DFT (r2SCAN) predicts that Pd2Pt3Al2 [Ibam, orthorhombic] has a cell volume V of 417.8 Å³ and a number of atoms in the cell of 28.
DFT-PBE predicts that K2TeBr6 [P4/mnc] has a cell volume V of 659.7 Å³ and a number of atoms in the cell of 18.
DFT-PBEsol gives Zr5CN4 [R-3m] a cell volume V (hexagonal axes) of 362.0 Å³, a number of formula units Z of 3 and a volume per atom of 12.07 Å³.
DFT-PBEsol gives PdIr [R-3m, rhombohedral] a cell volume V (hexagonal axes) of 171.2 Å³, a number of formula units Z of 6 and a volume per atom of 14.27 Å³.
DFT (r2SCAN) gives SrCu2HfO4 [P2/c, monoclinic] a cell volume V (16 atoms) of 246.1 Å³.
PBE+D3(BJ) gives Li3AgAuH5 [Imm2] a cell volume V (20 atoms) of 184.4 Å³.
PET-MAD-S 1.6 (machine-learned potential) gives CdSiN2 [R3m, rhombohedral] a cell volume V (hexagonal axes, 12 atoms) of 145.5 Å³.
DFT (LDA) gives W2Ru2CN [Pm, monoclinic] a cell volume V of 67.88 Å³, a number of atoms in the cell of 6 and a volume per atom of 11.31 Å³.
DFT (r2SCAN) predicts that Ca3MgCu2 [C2/m] has a cell volume V of 675.8 Å³, a number of atoms in the cell of 24 and a volume per atom of 28.16 Å³.
DFT-PBEsol gives MgNbCuNi [F-43m, cubic] a cell volume V (Z = 4) of 225.2 Å³.
MEAM (force field) predicts that CoFe [P2_1/m, monoclinic] has a cell volume V (Z = 2) of 45.78 Å³ and a volume per atom of 11.45 Å³.
EAM (force field) gives Fe3Co2Ni [P2/m, monoclinic] (remark: doubtful: it relaxed to a cell whose proportions differ from the given one's by over 8%) a cell volume V (Z = 1) of 68.54 Å³.
HSE06+D3 predicts that InS [P6_3/mmc, hexagonal] has a cell volume V of 214.8 Å³, a number of formula units Z of 4 and a volume per atom of 26.85 Å³.
DFT (r2SCAN) gives LaScCu2 [P4/mmm, tetragonal] a cell volume V (4 atoms) of 80.56 Å³.
hybrid DFT (HSE06) predicts that KSmTe2 [R-3m, rhombohedral] has a cell volume V (hexagonal axes) of 444.0 Å³ and a number of atoms in the cell of 12.
r2SCAN+SOC gives TaW3N4 [C2, monoclinic] a cell volume V (Z = 2) of 165.2 Å³ and a volume per atom of 10.32 Å³.
hybrid DFT (HSE06) predicts that Fe7Ni2 [P-31m, trigonal] has a cell volume V (Z = 1) of 111.1 Å³.
DFT (r2SCAN) predicts that BaAu2 [P6/mmm] has a cell volume V (Z = 1) of 85.17 Å³ and a volume per atom of 28.39 Å³.
DFT (r2SCAN) gives MgFeNi2C [P4/mmm] (remark: doubtful) a cell volume V (Z = 1) of 55.92 Å³ and a volume per atom of 11.18 Å³.
DFT (LDA) predicts that ScAl2GaO6 [R3, rhombohedral] has a cell volume V (hexagonal axes, Z = 3) of 279.9 Å³.
DFT (r2SCAN) gives YNi2Ge2 [P4/nmm] a cell volume V of 157.5 Å³, a number of formula units Z of 2 and a volume per atom of 15.75 Å³.
DFT-PBEsol predicts that CdHgSe2 [P3m1] has a cell volume V of 114.6 Å³ and a number of formula units Z of 1.
DFT (r2SCAN) gives Sn2ZrPbO6 [P4mm, tetragonal] a cell volume V of 141.5 Å³, a number of formula units Z of 1 and a volume per atom of 14.15 Å³.
MEAM (force field) predicts that CoAl [P-6m2, hexagonal] has a cell volume V of 26.15 Å³, a number of formula units Z of 1 and a volume per atom of 13.08 Å³.
r2SCANh predicts that GaBAs2 [I-42d] has a cell volume V of 281.8 Å³, a number of formula units Z of 4 and a volume per atom of 17.61 Å³.
DFT (LDA) gives KCaIrH6 [F-43m, cubic] a cell volume V (Z = 4) of 398.1 Å³.
DFT-PBE gives hexagonal close-packed Ru a cell volume V (2 atoms) of 27.58 Å³.
DFT (r2SCAN) gives CaLa2Al2TiO9 [P3c1] a cell volume V (30 atoms) of 331.5 Å³ and a volume per atom of 11.05 Å³.
DFT-PBE gives L12 MnNi3 a cell volume V of 45.30 Å³ and a number of formula units Z of 1.
DFT (r2SCAN) gives Gd2MnOs3 [P63/mmc] a cell volume V of 217.2 Å³, a number of formula units Z of 2 and a volume per atom of 18.10 Å³.
hybrid DFT (HSE06) predicts that BaSrTe2 [P4/mmm] has a cell volume V (4 atoms) of 163.1 Å³.
rVV10 predicts that C4H8N2O2Se [P-1] has a cell volume V of 327.9 Å³ and a number of formula units Z of 2.